First-principles data

- SrPd4Ge (space group C2/m): r2SCAN EFG V$_{zz}$ (Sr) -3.08 ×10²¹ V/m², EFG asymmetry parameter η at the Sr site 0.01, absolute value of eQV_zz/h at the strontium nucleus 22.7 MHz, highest-frequency Sr NQR line 3.78 MHz, EFG V$_{zz}$ (Ge) -4.79 ×10²¹ V/m², EFG asymmetry parameter η at the Ge site 0.53
- bixbyite In$_2$O$_3$, Mo$_\text{i}$ diffusion, 6+ charge state: HSE06 (remark: r2SCAN's barrier changed by -0.56 eV from the smaller supercell to the larger, so it may not be converged in the cell's size; In r2SCAN another form that isn't compact lies up to 0.7 eV below the one that the barrier counts from; The lowest form's or the saddle's largest moves, in the smaller cell and then in HSE06, add up to over 0.8 Å, so HSE06's value is less sure; r2SCAN's value in the smaller cell, where this and the later corrections are taken, differs from the larger cell's by 0.56 eV; this method missed its lab check) migration energy barrier for 3D percolation 2.17 eV
- Ga$_2$Te$_3$ (space group No. 9), (110) slab: r2SCAN+rVV10 (remark: may be polar) surface energy 0.54 J/m^2
- LaIr$_3$Ga$_2$ (space group No. 191): r2SCAN reflectance (λ = 450 nm) 53 %, reflectance (λ = 550 nm) 59 %, reflectance (λ = 633 nm) 61 %, reflectance (λ = 650 nm) 62 %
- Zr$_6$Rh$_2$N (space group No. 12): r2SCAN volume-normalised absorption cross-section of a small spherical particle in water over 400–700 nm 16 μm²/μm³, volume-normalised absorption cross-section of a small spherical particle in water over 700–1350 nm 4.7 μm²/μm³
- Cu$_3$NiCl$_8$ (space group No. 12): HSE06 computed direct band gap 2.53 eV
- Ta2Se5 (space group C2/c): evGW0@r2SCAN (remark: doubtful) computed bandgap energy 0.52 eV
- In$_{0.625}$Al$_{0.25}$Ga$_{0.125}$As/In$_x$Al$_{1-x}$As (x = 0.5625) heterostructure, coherently strained to (001)-oriented In$_{0.5625}$Al$_{0.4375}$As: HSE06+SOC conduction band offset E$_c$(In$_{0.5625}$Al$_{0.4375}$As) − E$_c$(In$_{0.625}$Al$_{0.25}$Ga$_{0.125}$As) 0.245 eV, valence band offset E$_v$(In$_{0.625}$Al$_{0.25}$Ga$_{0.125}$As) − E$_v$(In$_{0.5625}$Al$_{0.4375}$As) 0.122 eV, computed E$_g$(In$_{0.625}$Al$_{0.25}$Ga$_{0.125}$As) 0.919 eV, computed E$_g$(In$_{0.5625}$Al$_{0.4375}$As) 1.286 eV
- inverse perovskite Pr$_3$InN: r2SCAN+rVV10 Re ε$_r$ at 633 nm wavelength 4.4, ε$_2$ at 633 nm 32
- Hf$_2$VS$_4$Te$_2$, nanosheet: HISS (remark: doubtful: this k-mesh is coarse for a metal) E$_{vac}$ − E$_F$ 6.39 eV
- CoCu$_3$Al (space group No. 107), (110) slab, 3.8 Å film: HSE06 E$_{vac}$ − E$_F$ 4.52 eV
- Y4C7 (space group P21/c), holes: r2SCAN+SOC (remark: The undoped crystal's own electrons and holes change the coefficient by 10 μV/K or more up to 10¹⁹ per cm³ at 900 K, and the second set's often at heavier doping and lower temperature too. Those values hang on the gap, and on giving electrons and holes the same relaxation time. r2SCAN usually makes a gap too narrow. HSE06 gives these bands a gap of 1.19 eV) thermoelectric power (TEP) at 600 K with doping of 1e+18 per cubic centimetre 610 μV/K, thermoelectric power (TEP) at 600 K with doping of 1e+19 per cubic centimetre 417 μV/K, thermoelectric power (TEP) at 600 K with doping of 1e+20 per cubic centimetre 234 μV/K, thermoelectric power (TEP) at 600 K with doping of 1e+21 per cubic centimetre 98 μV/K